Computed values

r²SCAN predicts that Cu3PO4 (space group P-43m) has a threshold photon energy ħω_ib for interband absorption of 0.67 eV, an αs (opaque sample) of 86 %, a daylight transmission at 10 nm thickness of 83 % and an average interband dielectric loss factor ε″ over the 800–2500 nm band of 1.0.
r2SCAN+rVV10 predicts that CuAgSb2Se4 (space group C2, no. 5) has a threshold photon energy ħω_ib for interband absorption of 0.51 eV, an αs (opaque sample) of 56 %, a daylight transmission at 10 nm thickness of 24 %, a spectral width of the indefinite-permittivity range of 0.00 eV and an average interband dielectric loss factor ε″ over the 800–2500 nm band of 4.8.
r²SCAN gives RhSbSe (space group Pmn21, no. 31) a threshold photon energy ħω_ib for interband absorption of 0.94 eV, an αs (opaque sample) of 53 %, a daylight transmission at 10 nm thickness of 20 %, a spectral width of the indefinite-permittivity range of 0.00 eV and an average interband dielectric loss factor ε″ over the 800–2500 nm band of 2.8.
r2SCAN+rVV10 gives Ba2AgSb2 (space group C2/m) a threshold photon energy ħω_ib for interband absorption of 0.87 eV, an αs (opaque sample) of 60 %, a daylight transmission at 10 nm thickness of 29 %, a spectral width of the indefinite-permittivity range of 0.00 eV and an average interband dielectric loss factor ε″ over the 800–2500 nm band of 3.1.
r2SCAN+rVV10 gives GaNaPo2 (space group I4/mcm, no. 140) a threshold photon energy ħω_ib for interband absorption of 1.34 eV, an αs (opaque sample) of 61 %, a daylight transmission at 10 nm thickness of 28 %, a spectral width of the indefinite-permittivity range of 0.00 eV and an average interband dielectric loss factor ε″ over the 800–2500 nm band of 0.80.